Calculated properties

- rhombohedral Ti8O13 [R-3]: hybrid DFT (HSE06) theoretical band gap 1.84 eV
- Ca3Au8Sn [R3m]: DFT (r2SCAN) colour CIELAB (L*) 81, colour CIELAB (a*) 4, colour CIELAB (b*) 4, colour CIELAB (C*) 5
- tetragonal BaNiRhP2 [I-4m2]: DFT (r2SCAN) density 6.215 g/cm³, mean distance to the nearest neighbour 2.514 Å, lattice constant a 3.946 Å, lattice constant c 12.39 Å, mean distance from the Ni site to its 4 nearest neighbours 2.296 Å
- Cs2Sn2Cl5I [Amm2], +1% biaxial strain in the (001) plane: hybrid DFT (HSE06) longest distance from Cs to its first shell of neighbours 3.958 Å, strain normal to the (001) plane -0.429 %
- orthorhombic BaSrCa2S4 [Imma]: r2SCAN+rVV10 elastic constant (C11) 98.3 GPa, elastic constant (C12) 45.5 GPa, elastic constant (C13) 21.4 GPa, elastic constant (C22) 102 GPa, elastic constant (C23) 21.3 GPa, elastic constant (C33) 125 GPa
- monoclinic Sr2Ca4TeSe5 [C2], sheared by +2.25% between the [100] and [010] axes: DFT-PBEsol lowest optical phonon at the zone centre (negative if imaginary) 80.27 cm⁻¹
- rhombohedral PmBN2 [R-3c]: DFT (r2SCAN) energy of formation -1.57 eV per atom
- black elemental phosphorus: HSE06 + spin-orbit coupling undoped Seebeck coefficient (a, 300 K) 118 μV/K, undoped Seebeck coefficient (a, 600 K) -87 μV/K, undoped Seebeck coefficient (a, 900 K) -154 μV/K, undoped Seebeck coefficient (b, 300 K) -284 μV/K, undoped Seebeck coefficient (b, 600 K) -158 μV/K, undoped Seebeck coefficient (b, 900 K) -104 μV/K